DFT results

We ran r²SCAN on tetragonal Al$_{3}$Cu$_{2}$Mn in P4/mmm and found that its shear modulus is 63.6 GPa, its E is 164 GPa, its Poisson's coefficient ν is 0.29, its mass per unit volume is 5.53 g/cc, its bulk modulus is 127 GPa and its universal anisotropic index is 3.4.
When rhombohedral GeO$_{24}$P$_{6}$Ta$_{3}$ in R3 is calculated with r²SCAN, the shear modulus is 47.3 GPa, the E is 115 GPa, the Poisson's coefficient ν is 0.21, the mass per unit volume is 4.23 g/cc, the bulk modulus is 65.1 GPa and the universal anisotropic index is 1.7.
When BiCuS in P1 is calculated with r²SCAN, the shear modulus is 12.1 GPa, the E is 32.8 GPa, the Poisson's coefficient ν is 0.35, the mass per unit volume is 7.06 g/cc, the bulk modulus is 34.6 GPa and the universal anisotropic index is 7.0.
When orthorhombic CrFeO$_{5}$P in Pnma is calculated with r2SCAN+U, the shear modulus is 79 GPa and the E is 203 GPa.
When monoclinic La$_{4}$N$_{2}$SeTe$_{2}$ in C2/m is calculated with r2SCAN+rVV10, the shear modulus is 27.5 GPa, the E is 70.4 GPa, the Poisson's coefficient ν is 0.28, the mass per unit volume is 6.21 g/cc, the bulk modulus is 52.5 GPa and the universal anisotropic index is 0.71.
When tetragonal Ni$_{4}$Pd$_{4}$Rh in I4/mmm is calculated with r²SCAN, the shear modulus is 73.7 GPa, the E is 197 GPa, the Poisson's coefficient ν is 0.33, the mass per unit volume is 10.8 g/cc, the bulk modulus is 196 GPa and the universal anisotropic index is 0.73.
We ran r²SCAN on La4CNF2 in P2/m and found that its shear modulus is 45.3 GPa, its E is 116 GPa, its Poisson's coefficient ν is 0.27, its mass per unit volume is 6.79 g/cc, its bulk modulus is 83.7 GPa and its universal anisotropic index is 0.65.
We ran r²SCAN on rhombohedral Cr$_{3}$GaMg$_{2}$S$_{8}$ in R-3m and found that its shear modulus is 36 GPa and its E is 96 GPa.